First-principles data

SCAN predicts that CsCl-type CdAu has a cell volume V (Z = 1) of 37.03 Å³ and a volume per atom of 18.51 Å³. r²SCANh gives Cu$_{16}$Mo$_{7}$O$_{28}$(SeO$_{4}$) in I222 a cell volume V (Z = 2) of 1624 Å³ and a volume per atom of 14.50 Å³. DFT-r2SCAN gives the Eu-Pd-Ga compound EuPdGa in Pnma a cell volume V (Z = 4) of 252.4 Å³. r²SCAN+U gives V$_{2}$SiO$_{4}$ in Fd-3m a cell volume V (Z = 8) of 559.4 Å³. DFT-PBEsol predicts that the Sr-Ca-Bi compound SrCa$_{8}$Bi$_{6}$ in R-3 has a cell volume V (hexagonal axes) of 1560 Å³ and a number of atoms in the cell of 45. r²SCAN+D3(BJ) gives C$_{10}$H$_{9}$NO$_{2}$ in P2$_{1}$ a cell volume V of 415.1 Å³ and a number of atoms in the cell of 44. DFT-r2SCAN gives the gallium aluminum arsenide GaAl$_{5}$As$_{6}$ in P3m1 a cell volume V of 274.3 Å³, a number of atoms in the cell of 12 and a volume per atom of 22.86 Å³. rev-vdW-DF2 predicts that VMn3Te8 in R-3m has a cell volume V (hexagonal axes) of 927.5 Å³ and a number of atoms in the cell of 36. DFT-PBEsol predicts that CsKSeF$_{6}$ in P312 has a cell volume V of 199.7 Å³ and a number of atoms in the cell of 9. DFT-r2SCAN gives the gold aluminum oxide AuAlO$_{2}$ in Pna2$_{1}$ a cell volume V (16 atoms) of 220.6 Å³. MACE-MPA-0 (machine-learned potential) gives hedyphane (Ca$_{2}$Pb$_{3}$As$_{3}$O$_{12}$Cl) a cell volume V (Z = 2) of 673.6 Å³. revTPSS predicts that Li2TaAsO6 in R-3 has a cell volume V (hexagonal axes, Z = 3) of 292.1 Å³ and a volume per atom of 9.735 Å³. r²SCAN+rVV10 predicts that the sodium silver aluminum fluoride NaAg$_{2}$AlF$_{6}$ in R-3 has a cell volume V (hexagonal axes) of 363.9 Å³ and a number of atoms in the cell of 30. DFT-r2SCAN predicts that Yb2Ge in Pnma has a cell volume V of 308.8 Å³ and a number of atoms in the cell of 12. r²SCAN+rVV10 gives Mo$_{2}$SeS$_{3}$ in P3m1 a cell volume V (6 atoms) of 112.0 Å³. DFT-PBE gives the Ni-Co-Al compound Ni$_{2}$Co$_{3}$Al$_{5}$ in P-6m2 a cell volume V of 133.1 Å³ and a number of formula units Z of 1. DFT-r2SCAN predicts that Ti2Ge in P4/nmm has a cell volume V (6 atoms) of 97.45 Å³. r²SCAN+rVV10 predicts that 1T-zirconium(IV) sulfide has a cell volume V of 68.52 Å³ and a number of atoms in the cell of 3. MACE-MPA-0 (machine-learned potential) predicts that the Pd-Cu-Ga compound PdCu$_{4}$Ga in F-43m has a cell volume V of 319.7 Å³, a number of formula units Z of 4 and a volume per atom of 13.32 Å³. PET-OMat-S (machine-learned potential) gives CdHg5Se6 in Pm a cell volume V (12 atoms) of 368.1 Å³. DFT-r2SCAN gives Ag$_{23}$PbTcSb$_{7}$O$_{32}$ in C2 a cell volume V of 1793 Å³, a number of formula units Z of 2 and a volume per atom of 14.01 Å³. DFT-HSE06 predicts that Si$_{5}$C$_{3}$Ge$_{2}$ in I-4m2 has a cell volume V of 278.1 Å³ and a number of formula units Z of 2. OFR2 predicts that the cesium thulium oxide CsTmO$_{2}$ in R-3m has a cell volume V (hexagonal axes) of 211.9 Å³, a number of formula units Z of 3 and a volume per atom of 17.66 Å³. MACE-MPA-0 (machine-learned potential) predicts that CuPt-ordered Ga$_{2}$SbAs in R3m has a cell volume V (hexagonal axes) of 321.6 Å³ and a number of formula units Z of 3. DFT-PBE predicts that the strontium vanadium phosphide Sr$_{3}$VP$_{3}$ in Cmce has a cell volume V (Z = 8) of 1494 Å³. HSEsol gives La$_{2}$Be$_{2}$O$_{5}$ (BEL) in C2/c a cell volume V (36 atoms) of 399.2 Å³. SevenNet-0+D3(BJ) (machine-learned potential) gives high-pressure δ-vanadia a cell volume V of 291.0 Å³ and a number of atoms in the cell of 28. DFT-r2SCAN gives In$_{3}$P$_{2}$As in P3m1 a cell volume V of 159.8 Å³, a number of atoms in the cell of 6 and a volume per atom of 26.64 Å³. SevenNet-l3i5 (machine-learned potential) gives Na$_{3}$SbF$_{6}$ in R3 a cell volume V (hexagonal axes) of 461.5 Å³, a number of atoms in the cell of 30 and a volume per atom of 15.38 Å³. SevenNet-l3i5 (machine-learned potential) predicts that Ti$_{2}$HfCN$_{2}$ in I4mm has a cell volume V (12 atoms) of 128.0 Å³. DFT-PBE predicts that the Dy-Pt-Au-In compound DyPtAuIn in P4$_{2}$/mmc has a cell volume V (8 atoms) of 164.4 Å³. DFT-r2SCAN predicts that SnGe in Fmmm has a cell volume V of 373.8 Å³ and a number of formula units Z of 8.